First-principles data

Q: What does r2SCAN+rVV10 give for BaIn3S5Cl (space group P1)?
A: The volume of the conventional unit cell (Z = 1) is 263.5 Å³.

Task: estimate the PET-OMat-S (machine-learned potential) result for Cu1 Nb5 (space group Cmmm).
Answer: volume of the conventional unit cell 208.6 Å³, number of formula units Z 2 and volume per atom 17.38 Å³

Q: What does r²SCAN give for Ba1 Ca3 O4 (space group Cmmm)?
A: The volume of the conventional unit cell is 252.0 Å³ and the number of formula units Z is 2.

Task: estimate the PET-OMat-S (machine-learned potential) result for Rh4NiPtAl6 (space group P4/mmm).
Answer: volume of the conventional unit cell 161.9 Å³ and number of formula units Z 1

Q: What does GGA-PBE give for Ag3 Cs3 P2 (space group R-3m)?
A: The volume of the conventional unit cell (hexagonal axes, 24 atoms) is 792.5 Å³ and the volume per atom is 33.02 Å³.

Task: estimate the GGA-PBEsol result for Co1 Ge1 Mo1 (space group Pnma).
Answer: volume of the conventional unit cell (12 atoms) 156.9 Å³

Task: estimate the r²SCAN result for rock-salt vanadium(II) oxide (remark: not the ground state; doubtful).
Answer: volume of the conventional unit cell 72.54 Å³, number of formula units Z 4 and volume per atom 9.068 Å³

Q: What does r²SCAN give for Ge3 Si1 Zr4 (space group Pmm2)?
A: The volume of the conventional unit cell is 147.6 Å³ and the number of atoms in the cell is 8.

Task: estimate the GGA-PBEsol result for Ni3 P4 Pd1 Ti2 Zr1 (space group Pm).
Answer: volume of the conventional unit cell (11 atoms) 152.8 Å³

Q: What does rev-vdW-DF2 give for C5 Ge3 Sn3 Ti5 (space group P3m1)?
A: The volume of the conventional unit cell is 277.9 Å³ and the number of atoms in the cell is 16.

Q: What does HSE06+D3 give for Se4 Zr1 (space group Cmmm)?
A: The volume of the conventional unit cell is 215.9 Å³ and the number of atoms in the cell is 10.

Task: estimate the r²SCAN result for Mo2 P2 Sr1 (space group I4/mmm).
Answer: volume of the conventional unit cell 197.3 Å³, number of formula units Z 2 and volume per atom 19.73 Å³

Q: What does PET-OMAD-S (machine-learned potential) give for orthorhombic NiGe (space group Pnma)?
A: The volume of the conventional unit cell (Z = 4) is 104.8 Å³.

Q: What does r²SCAN give for WSi2 (space group P6/mmm)?
A: The volume of the conventional unit cell is 41.22 Å³, the number of atoms in the cell is 3 and the volume per atom is 13.74 Å³.

Q: What does GGA-PBEsol give for F6 Fe1 Y1 (space group Fm-3m)?
A: The volume of the conventional unit cell (32 atoms) is 550.1 Å³.

Q: What does vdW-DF2 give for CSe2 (carbon diselenide) (space group Pa-3)?
A: The volume of the conventional unit cell is 398.0 Å³ and the number of formula units Z is 4.